r2SCAN+U gives PuK2Rb3O6 (C2/m) a Pu spin moment magnitude (with SOC) of 1.19 Bohr magnetons and a total spin magnetic moment with spin-orbit coupling of 0.97 μB per formula unit.
DFT (r2SCAN) gives Pd6LaSb4 (P-6m2) a calculated E_gap with SO coupling of 0.00 eV.
DFT (r2SCAN) predicts that PdCo2Nb (P4/mmm) has a DOS at the Fermi level of 0.30 per eV per atom.
r2SCAN+rVV10 predicts that C4H12AuN (P4/nmm) has a nitrogen electric field gradient (V_zz) of 0.102 ×10²¹ V/m², an asymmetry parameter η of the N EFG tensor of 0.00, a N quadrupolar coupling constant C_Q (absolute value) of 0.050 MHz, a highest N NQR frequency of 0.038 MHz, a carbon electric field gradient (V_zz) of 4.24 ×10²¹ V/m² and an asymmetry parameter η of the C EFG tensor of 0.05.
DFT (r2SCAN) gives MoNiH6 (R-3m) a V/N of 6 Å³ per atom.
DFT (r2SCAN) predicts that HgZnMgO3 (P2/m) (+2% uniaxial strain along [001]) has a lowest optical-branch frequency at the BZ center (negative for an imaginary mode) of 68.29 cm-1, an average high-frequency dielectric constant of 5.441 and a n_avg (long-wavelength limit, mean over directions) of 2.333.
hybrid DFT (HSE06) predicts that Tl2ThAs2O6 (C2/m) has a calculated band-gap energy of 3.5 eV.
optB88-vdW gives the (110) surface of Cr2Co (I4/mmm) (8.5 Å film) a work function of 4.4 eV.